First-principles data

Sc4Ti3O12 (P1) / DFT (r2SCAN) / phonon cut-off frequency ν_max 805 cm^-1 / highest zone-centre LO frequency 805 cm^-1 / average phonon wavenumber 385 cm^-1 / Debye temperature θ_D from the average phonon frequency 738 K / largest phonon DOS gap 0 cm^-1 / zero-point energy 71.6 meV/atom
SrNiCuGe2 (I-4m2) / DFT (r2SCAN) / mean Bader charge on strontium atoms 1.38 e / mean Bader charge on nickel atoms -0.27 e / mean Bader charge on copper atoms -0.16 e / mean Bader charge on germanium atoms -0.47 e
Ni5GaSe8 (F-43m) / DFT (r2SCAN) / electric field gradient V_zz at Ga 0.00 ×10²¹ V/m²
TiNbSn4 (I4/mcm) / DFT (r2SCAN) / imaginary dielectric function ε_2 (interband only) at 3 eV 17 / imaginary dielectric function ε_2 (interband only) at 5 eV 10
Heusler Co2ZnGe / DFT (r2SCAN) / σ_abs/V for a small spherical nanoparticle in water at λ = 400–700 nm 19 μm²/μm³ / σ_abs/V for a small spherical nanoparticle in water at λ = 700–1350 nm 6.5 μm²/μm³
SrPmAgTe3 (P21/m) / r²SCAN+rVV10 / occupied Te 5p band center relative to the valence band maximum -2.15 eV
Ti2Co4GaAl (I-4m2) / DFT (r2SCAN) (remark: doubtful) / density of electronic states g(E) within roughly 0.4 eV on either side of the Fermi level 0.345 states/eV per atom / near-E_F spin polarization 60.64 % / largest on-site spin moment 0.881 μB / energy difference ΔE with respect to the P4/mmm arrangement having 100% dissimilar-atom pairs 104.1 meV/atom
C14H10F2O4S2 (P-1) / r²SCAN+rVV10 / average Bader volume of C 8.4 Å^3 / average Bader volume of H 6.4 Å^3 / average Bader volume of O 13.3 Å^3 / average Bader volume of S 24.3 Å^3 / average Bader volume of F 16.9 Å^3